Within r2SCAN, monoclinic F5 Sb1 Sn1 [Cc, #9] is found to have a Bader partial charge averaged over Sn sites of 1.63 e, a Bader partial charge averaged over Sb sites of 2.24 e and a Bader partial charge averaged over F sites of -0.78 e.
Within r2SCAN, orthorhombic calcium niobium nitride Ca2NbN3 [Cmce, #64] is found to have a mean Ca Bader volume of 13.1 Å3, a mean Nb Bader volume of 11.9 Å3 and a mean N Bader volume of 18.4 Å3.